PBEsol run on LaCu2Ga2 [I4/mmm] finished: lowest optical phonon frequency at Γ (imaginary shown as negative) = 29.51 cm⁻¹
LDA run on ZrIn3 [I4/mmm], biaxial ε_∥ = -1.2%, (001) plane finished: lowest optical phonon frequency at Γ (imaginary shown as negative) = 77.40 cm⁻¹
PET-OMAD-S (machine-learned potential) run on Mo2CSi [P63/mmc], constrained to the Ti2CSi lattice finished: lowest optical phonon frequency at Γ (imaginary shown as negative) = 79.70 cm⁻¹
BEEF-vdW run on NaVCl6 [R-3] finished: lowest optical phonon frequency at Γ (imaginary shown as negative) = 50.65 cm⁻¹
r²SCAN run on Sr4SbTe2Cl [I4/mmm], biaxial ε_∥ = -2.4%, (100) plane finished: lowest optical phonon frequency at Γ (imaginary shown as negative) = 35.27 cm⁻¹
PET-OMat-S (machine-learned potential) run on MgCdSnS3 [P3m1], biaxial ε_∥ = +1%, (11-20) plane finished: lowest optical phonon frequency at Γ (imaginary shown as negative) = 54.02 cm⁻¹
HSEsol run on L12 titanium trialuminide finished: lowest optical phonon frequency at Γ (imaginary shown as negative) = 275.2 cm⁻¹
LDA run on Ga2SeTe2 [Imm2] finished: lowest optical phonon frequency at Γ (imaginary shown as negative) = 46.00 cm⁻¹
PET-OMAD-S (machine-learned potential) run on ZrTaAg [P4/nmm] finished: lowest optical phonon frequency at Γ (imaginary shown as negative) = 78.74 cm⁻¹
PET-OMat-S (machine-learned potential) run on Zr2TaMoGe2 [Pmc21] finished: lowest optical phonon frequency at Γ (imaginary shown as negative) = 100.3 cm⁻¹
PET-OMAD-S (machine-learned potential) run on Ti2Sn [I4/mmm], [001]–[100] shear strain: +3.6% finished: lowest optical phonon frequency at Γ (imaginary shown as negative) = 182.6 cm⁻¹
PET-OMat-S (machine-learned potential) run on ZrNbGe2O8 [Immm], external pressure of 5 GPa finished: lowest optical phonon frequency at Γ (imaginary shown as negative) = 125.0 cm⁻¹
r²SCAN run on GaAl2As3 [Imm2], external pressure of 1 GPa finished: lowest optical phonon frequency at Γ (imaginary shown as negative) = 84.78 cm⁻¹, mean κ_lat (T = 300 K) = 48.28 W/mK, direction-averaged lattice contribution to the thermal conductivity at 300 K with every element isotopically pure = 49.00 W/mK
MACE-MPA-0 (machine-learned potential) run on InBi2O4Br [P4/mmm] finished: lowest optical phonon frequency at Γ (imaginary shown as negative) = 28.88 cm⁻¹
PBEsol run on dipotassium ditelluride [P63/mmc] finished: lowest optical phonon frequency at Γ (imaginary shown as negative) = 30.35 cm⁻¹
r²SCAN run on Cu5As [Cmmm], constrained to the Fe5As lattice (remark: doubtful: it relaxed to a cell whose proportions differ from the given one's by over 8%) finished: lowest optical phonon frequency at Γ (imaginary shown as negative) = 13.05 cm⁻¹